{"compound": "W3TeO12", "space_group": "P1", "method": "r²SCAN+rVV10", "magnetic moment per formula unit [μB]": 0.00}
{"compound": "K2NiPt2Te4", "space_group": "Fmmm", "method": "r²SCAN+rVV10", "magnetic moment per formula unit [μB]": 0.00}